compound; space group; theory; wavelength of the reflectance dip [nm]; dip reflectance [%]
Sc2ZrIr; Cmcm; r2SCAN; 390; 40
Sc5Ni4Ir; P4/mmm; r2SCAN; 520; 32
Ni2TiIn; P4/mmm; r2SCAN; 530; 47
ordered Hf0.5Zr1.5BiAs; P3m1; r2SCAN; 520; 45
Mg4PdAgAu2; R-3m; r2SCAN; 580; 71
GaZr2Te4; C2/m; r2SCAN+rVV10; 530; 25
Sc4SnCBi; Cmcm; r2SCAN; 480; 40
Nb2ZnAl3; P6_3/mmc; r2SCAN; 390; 45